Calculated properties

At the r2SCAN with HSE06 band edges level, an aluminum dopant on a germanium site in tetragonal ordered CaGe0.5Si0.5N2 in #82 shows a (+3/+2) charge transition level below the CBM of 5.00 eV, an acceptor ionization energy (0/-1) of 0.89 eV and a (0/-1) charge transition level below the CBM of 4.12 eV. According to r2SCAN with HSE06 band edges, a nitrogen dopant on an oxygen site in hexagonal In3PO4 in #173 (Wyckoff site 2b, x = 1/3, y = 2/3, z = 0.19) has a (0/-1) charge transition level below the CBM of 1.15 eV. According to HSE06, a tantalum dopant on a silicon site in beta-silicon carbide (remark: further charges may be stable) has a donor ionization energy (+1/0) of 0.04 eV. At the r2SCAN with HSE06 band edges level, interstitial N in Zn3WN4 in Pmn21 (remark: further charges may be stable) shows a (+3/+2) charge transition level below the CBM of 3.61 eV, a (+2/+1) charge transition level above the VBM of 0.57 eV, a (+2/+1) charge transition level below the CBM of 3.27 eV, a (+1/0) charge transition level above the VBM of 1.42 eV and a donor ionization energy (+1/0) of 2.42 eV. According to r2SCAN with HSE06 band edges, ruthenium in an interstitial position in bixbyite scandium oxide (remark: further charges may be stable) has a (+4/+3) charge transition level below the CBM of 5.13 eV, a (+3/+2) charge transition level above the VBM of 1.47 eV, a (+3/+2) charge transition level below the CBM of 4.22 eV, a (+2/+1) charge transition level above the VBM of 3.91 eV and a (+2/+1) charge transition level below the CBM of 1.79 eV. At the r2SCAN with HSE06 band edges level, a nitrogen dopant on an oxygen site in tetragonal lanthanum molybdenum oxide La2MoO6 in #142 (32g (0.17, 0.08, 0.84)) (remark: further charges may be stable) shows a (+3/+2) charge transition level below the CBM of 3.44 eV, a (+2/+1) charge transition level above the VBM of 0.74 eV, a (+2/+1) charge transition level below the CBM of 3.26 eV, a (+1/-1) charge transition level above the VBM of 1.60 eV and a (+1/-1) charge transition level below the CBM of 2.40 eV. At the r2SCAN with HSE06 band edges level, the strontium self-interstitial in orthorhombic ordered Ba0.75Sr0.25O in #65 (remark: further charges may be stable) shows a (+2/+1) charge transition level below the CBM of 0.01 eV, a (+1/0) charge transition level above the VBM of 3.40 eV and a donor ionization energy (+1/0) of 0.00 eV. At the r2SCAN with HSE06 band edges level, an iron dopant on an aluminum site in orthorhombic lanthanum aluminum oxide La3AlO6 in #36 (remark: further charges may be stable; Its formation energy is below zero at every Fermi level, so either the crystal takes up this defect in bulk, or a competing phase that would limit it isn't listed) shows a (+3/+2) charge transition level below the CBM of 5.35 eV, a (+2/+1) charge transition level above the VBM of 1.09 eV, a (+2/+1) charge transition level below the CBM of 4.71 eV, a (+1/0) charge transition level above the VBM of 1.41 eV and a donor ionization energy (+1/0) of 4.39 eV. At the r2SCAN with HSE06 band edges level, a strontium vacancy in orthorhombic strontium scandium gallium sulfide Sr2ScGaS5 in #36 (at (0, 0.12, 0), Wyckoff 4a) (remark: further charges may be stable) shows a (+2/0) charge transition level below the CBM of 2.26 eV, a (0/-2) charge transition level above the VBM of 0.99 eV and a (0/-2) charge transition level below the CBM of 1.94 eV. According to r2SCAN with HSE06 band edges, the zirconium self-interstitial in ordered Hf0.5Zr0.5O2 in #115 (remark: further charges may be stable) has a (+4/+3) charge transition level below the CBM of 2.59 eV, a (+3/+2) charge transition level above the VBM of 3.38 eV, a (+3/+2) charge transition level below the CBM of 2.58 eV, a (+2/+1) charge transition level above the VBM of 4.24 eV and a (+2/+1) charge transition level below the CBM of 1.71 eV. At the r2SCAN with HSE06 band edges level, a fluorine dopant on a sulfur site in tetragonal Sm2Ti2O5S2 in #139 (remark: 4f levels left out) shows a donor ionization energy (+1/0) of 0.01 eV. At the r2SCAN with HSE06 band edges level, a cobalt dopant on a lanthanum site in A-type lanthanum oxide shows a (+4/+3) charge transition level below the CBM of 5.16 eV, a (+1/0) charge transition level above the VBM of 1.56 eV, a donor ionization energy (+1/0) of 3.73 eV, an acceptor ionization energy (0/-1) of 2.43 eV and a (0/-1) charge transition level below the CBM of 2.86 eV.